Computed values

When HfWAu8 in Cmmm is calculated with PBEsol, the cell volume (20 atoms) is 341.8 Å³ and the volume per atom is 17.09 Å³. We ran PET-OMat-S (machine-learned potential) on LuBiV2O8 in I-4 and found that its unit cell volume (24 atoms) is 296.5 Å³. We ran r2SCAN on NiAs-type SnCu in P63/mmc and found that its cell volume V (Z = 2) is 74.35 Å³ and its volume per atom is 18.59 Å³. We ran PBE on ZrNb2N3 in Immm and found that its unit cell volume is 135.0 Å³, its number of formula units Z is 2 and its volume per atom is 11.25 Å³. When WGeSi in I4mm is calculated with PBE, the cell volume V (6 atoms) is 87.18 Å³. We ran r2SCAN on Li3Tl in Fm-3m and found that its cell volume (Z = 4) is 292.8 Å³. We ran rev-vdW-DF2 on OsO4 in I-42m and found that its cell volume (10 atoms) is 160.8 Å³ and its volume per atom is 16.08 Å³. We ran BLYP on SrSnBi2 in I4/mmm (remark: doubtful: it relaxed to a cell whose proportions differ from the given one's by over 8%) and found that its cell volume V (16 atoms) is 602.4 Å³ and its volume per atom is 37.65 Å³. We ran HSEsol on Ag2CuPTe4 in I-4 and found that its volume of the unit cell (Z = 2) is 444.2 Å³ and its volume per atom is 27.76 Å³. When Ag12Al5Ga in P-62m is calculated with MACE-MPA-0 (machine-learned potential), the unit cell volume (18 atoms) is 304.7 Å³. When CrRe13B6 in P3m1 is calculated with PBE, the cell volume is 239.2 Å³ and the number of formula units Z is 1. When V2Mo4InO17 in P-3m1 is calculated with PBE+U, the unit cell volume (24 atoms) is 375.8 Å³. We ran PBE on GaAl3As4 in P3m1 and found that its unit cell volume is 190.2 Å³ and its number of formula units Z is 1. We ran r2SCAN on Tb6OsO12 in R-3 and found that its volume of the unit cell (hexagonal axes, Z = 3) is 778.6 Å³. When RbIrS2 in P-3m1 is calculated with r2SCAN, the unit cell volume (Z = 1) is 85.80 Å³ and the volume per atom is 21.45 Å³. When Hf3B in P6_3/mcm is calculated with r2SCAN, the unit cell volume is 150.2 Å³, the number of atoms in the cell is 8 and the volume per atom is 18.78 Å³. We ran Stillinger-Weber (force field) on Hg3ZnS3Te in R3m and found that its unit cell volume (hexagonal axes) is 617.6 Å³ and its number of formula units Z is 3. We ran PBE on Ta3NbAs3P in C2 and found that its cell volume V is 275.4 Å³ and its number of formula units Z is 2. We ran r2SCAN+SOC on SrPt2SbGe in P4/nmm and found that its volume of the conventional unit cell is 214.8 Å³, its number of formula units Z is 2 and its volume per atom is 21.48 Å³. When RbNiAuF6 in I-4 is calculated with r2SCAN+U, the unit cell volume is 296.6 Å³ and the number of atoms in the cell is 18. We ran vdW-DF-cx on CdSe in P4_2/mnm and found that its cell volume (8 atoms) is 242.6 Å³. When WRu2Si in P4/mmm is calculated with r2SCAN, the unit-cell volume (4 atoms) is 54.04 Å³ and the volume per atom is 13.51 Å³. We ran PBE on LaLuAl2O6 in R32 and found that its volume of the unit cell (hexagonal axes) is 323.6 Å³, its number of atoms in the cell is 30 and its volume per atom is 10.79 Å³. We ran PBEsol on D019 YAl3 in P63/mmc and found that its volume of the unit cell (Z = 2) is 153.4 Å³. When AgInSn in F-43m is calculated with vdW-DF3-opt1, the unit cell volume (12 atoms) is 302.4 Å³. When TaSbO5 in Pm is calculated with PBE, the unit cell volume (7 atoms) is 98.87 Å³. When IrRh2In3 in Cmmm is calculated with r2SCAN, the volume of the unit cell is 397.2 Å³ and the number of formula units Z is 4. When Cu5InTe4 in Cm is calculated with r2SCAN+rVV10, the unit cell volume is 918.0 Å³ and the number of formula units Z is 4. We ran LDA on WS2 in P-3m1 and found that its unit cell volume (3 atoms) is 50.68 Å³. We ran r2SCAN on Cu4TiTe4 in I-42m and found that its unit cell volume (Z = 2) is 427.8 Å³. We ran PBEsol on CuCo2Al3 in P4/mmm and found that its unit cell volume (Z = 1) is 70.62 Å³. When ordered Sc0.8In0.2N in R-3m is calculated with MACE-MPA-0 (machine-learned potential), the unit cell volume (hexagonal axes) is 354.2 Å³ and the number of atoms in the cell is 30.